Simulation summary

AlGa2N3 (space group P3m1)
functional: PBEsol
conduction-band effective mass: 0.20 m₀

AgBiCl6Rb2 (space group Fm-3m), on the lattice of Cs2AgBiCl6
functional: PBEsol
conduction-band effective mass: 0.37 m₀

beta-CSi, +1% uniaxial strain along [110]
functional: PBEsol
remark: doubtful: the result may have an error that comes from the set-up or the analysis
conduction-band effective mass: 0.29 m₀
experimental value: unstrained CSi (zincblende, F-43m): electron mass 0.31 m_e

α-CaF2, -2% biaxial strain in the (001) plane
functional: PBE
conduction-band effective mass: 0.55 m₀

Cl6Cs2Se (space group Fm-3m)
functional: PBEsol
conduction-band effective mass: 0.62 m₀

rhombohedral GeSe (space group R3m)
functional: PBE
remark: doubtful: the gap is so narrow that the bands may be inverted
conduction-band effective mass: 0.12 m₀

BInPSb (space group R3m), +1.5% biaxial strain in the (0001) plane
functional: PBE
conduction-band effective mass: 0.20 m₀

Br6MgMn (space group R-3)
functional: r2SCAN+rVV10
conduction-band effective mass: 1.45 m₀

CsPSn (space group P4/nmm)
functional: r2SCAN
conduction-band effective mass: 1.17 m₀

InGa2AlAs4 (space group P-4m2)
functional: PBE+D3
remark: doubtful: the gap is so narrow that the bands may be inverted
conduction-band effective mass: 0.02 m₀

rock-salt SeSr
functional: PBEsol
conduction-band effective mass: 0.37 m₀

zinc-blende AsB, -2.4% biaxial strain in the (111) plane
functional: GFN1-xTB (tight binding)
conduction-band effective mass: 0.34 m₀

CsCl-type BrCs (space group Pm-3m), at 4 GPa
functional: LDA
conduction-band effective mass: 0.49 m₀

C (space group Fd-3m), -1.6% biaxial strain in the (001) plane
functional: SCC-DFTB (tight binding)
conduction-band effective mass: 0.37 m₀
experimental value: unstrained C (diamond, Fd-3m): electron mass 0.386 m_e (single crystal, conductivity, time-resolved cyclotron resonance)

wurtzite CdSe (space group P63mc), at 2 GPa
functional: LDA
conduction-band effective mass: 0.05 m₀
experimental value: CdSe (wurtzite, P63mc) at ambient pressure: electron mass 0.13 m_e (300 K)

corundum-type In2O3, -1.5% uniaxial strain along [0001]
functional: PBE
conduction-band effective mass: 0.16 m₀
experimental value: unstrained In2O3 (Ia-3): electron mass 0.3 m_e (crystalline)

periclase (MgO), -3.6% biaxial strain in the (111) plane
functional: PBE
conduction-band effective mass: 0.35 m₀

InKS2 (space group R-3m)
functional: r2SCAN+rVV10
conduction-band effective mass: 0.34 m₀

CrInO3 (space group R3c)
functional: r2SCAN+U+rVV10
conduction-band effective mass: 0.41 m₀

CaO2Zn (space group R3m)
functional: r2SCAN
conduction-band effective mass: 0.29 m₀

HfSSe (space group C2/m), sheet, 2 layers
functional: PBE+D3(BJ)
conduction-band effective mass: 0.46 m₀

CaGeN2 (space group R-3m)
functional: PBEsol
conduction-band effective mass: 0.29 m₀

Cd2ZnSeTe2 (space group I-4m2)
functional: PBE
conduction-band effective mass: 0.06 m₀

B2GaN2P (space group I-4m2)
functional: LDA
conduction-band effective mass: 0.40 m₀

GaGeSe (space group R-3m)
functional: r2SCAN+rVV10
conduction-band effective mass: 0.11 m₀

HfPtSi (space group F-43m), -1.2% biaxial strain in the (001) plane
functional: LDA
remark: doubtful
conduction-band effective mass: 1.08 m₀

Bi5Cl3O4S2 (space group I4mm)
functional: r2SCAN+rVV10
conduction-band effective mass: 0.27 m₀

ordered In0.5Al0.5N (space group R3m), on the lattice of GaAlN2
functional: LDA
conduction-band effective mass: 0.22 m₀

Ba3ZrTi2O9 (space group Amm2), +2% biaxial strain in the (001) plane, other dimensions held
functional: r2SCAN+D3(BJ)-ATM
conduction-band effective mass: 1.30 m₀

N3Rb (space group P4/mmm)
functional: PBEsol
conduction-band effective mass: 0.62 m₀

half-Heusler NiSnTi (space group F-43m), at 7.5 GPa
functional: PBEsol
conduction-band effective mass: 0.71 m₀
experimental value: NiSnTi (half-Heusler, F-43m): electron mass 1.9 m_e (polycrystal, 1.3e+19 carriers per cm³, 298 K, density-of-states, derived from Seebeck coefficient and carrier density, minor Ti6Sn5 and Sn phases, Seebeck and Hall)

GaAl2As3 (space group I-4m2)
functional: RPBE
conduction-band effective mass: 0.10 m₀